Ti2V4C3S3 (C2/c) was studied in DFT (r2SCAN), where its volume of the unit cell (Z = 4) equals 561.6 Å³. CuGaC2O6 (R-3) was studied in DFT (PBE), where its volume of the unit cell (hexagonal axes, 30 atoms) equals 297.3 Å³ and its volume per atom equals 9.911 Å³. orthorhombic In₃AlAs₄ (Amm2, orthorhombic) was studied in DFT (PBEsol), where its volume of the unit cell (16 atoms) equals 428.5 Å³ and its volume per atom equals 26.78 Å³. Within vdW-DF3-opt1, CdZn3TeSSe2 (Amm2) is found to have a volume of the unit cell of 392.3 Å³ and a number of atoms in the cell of 16. Within DFT (r2SCAN), hexagonal NbMoC₂ (P-6m2, hexagonal) is found to have a volume of the unit cell (4 atoms) of 43.72 Å³. monoclinic RbLiTl₂BrCl₃ (Pm, monoclinic) was studied in PET-OMAD-S (machine-learned potential), where its volume of the unit cell (8 atoms) equals 251.5 Å³ and its volume per atom equals 31.44 Å³. Within r2SCAN+U+rVV10, trigonal Tl₃CdMn₂Cl₉ (P-3m1, trigonal) is found to have a volume of the unit cell (15 atoms) of 384.4 Å³. Within DFT (PBEsol), NiSi (P63/mmc) is found to have a volume of the unit cell (Z = 2) of 49.75 Å³ and a volume per atom of 12.44 Å³.